DFT results

| Compound | Symmetry | Case | Method | Result |
|---|---|---|---|---|
| ZnBaO₂ | Pnma | at 300 K | r²SCAN | cubic forces at classical thermal displacements percent of harmonic 22; four phonon percent of heat carrying phonons scattering 8; tunnelling percent of conductivity 8 |
| Ti3O | P312 | at 300 K | r²SCAN | cubic forces at classical thermal displacements percent of harmonic 14; four phonon percent of heat carrying phonons scattering 2 |
| Y₃O₂F₅ | Pnma | at 300 K | r²SCAN | cubic forces at classical thermal displacements percent of harmonic 14; four phonon percent of heat carrying phonons scattering 14; tunnelling percent of conductivity 20 |
| AuSeO3 | P-1 | at 600 K | r2SCAN+rVV10 | cubic forces at classical thermal displacements percent of harmonic 22; four phonon percent of heat carrying phonons scattering 23; tunnelling percent of conductivity 18 |
| AgFeC₂O₆ | R3̄ | at 300 K | r2SCAN+U | cubic forces at classical thermal displacements percent of harmonic 14; four phonon percent of heat carrying phonons scattering 15; tunnelling percent of conductivity 7 |
| Co₃O₂F₄ | P2₁/c | at 600 K | r2SCAN+U | cubic forces at classical thermal displacements percent of harmonic 27; four phonon percent of heat carrying phonons scattering 12; tunnelling percent of conductivity 21 |
| RuCa₂K₃O₆ | C2/m | at 300 K | r²SCAN | cubic forces at classical thermal displacements percent of harmonic 18; four phonon percent of heat carrying phonons scattering 9; tunnelling percent of conductivity 5 |
| CdBa₂Br₆ | P2₁/c | at 300 K | r2SCAN+rVV10 | cubic forces at classical thermal displacements percent of harmonic 26; four phonon percent of heat carrying phonons scattering 11; tunnelling percent of conductivity 28 |
| KCdZn2(BO3)2F | P-31c | at 300 K | r²SCAN | cubic forces at classical thermal displacements percent of harmonic 16; four phonon percent of heat carrying phonons scattering 26 |
| Sn₃Ba₂O₈ | C2/m | at 600 K | r²SCAN | cubic forces at classical thermal displacements percent of harmonic 22; four phonon percent of heat carrying phonons scattering 7; tunnelling percent of conductivity 11 |
| phenacite-type WLi₂O₄ | - | at 300 K | r²SCAN | cubic forces at classical thermal displacements percent of harmonic 16; four phonon percent of heat carrying phonons scattering 17; tunnelling percent of conductivity 12 |
| Ru₂GaSr₆O₁₂ | C2/m | at 300 K | r²SCAN | cubic forces at classical thermal displacements percent of harmonic 16; four phonon percent of heat carrying phonons scattering 12 |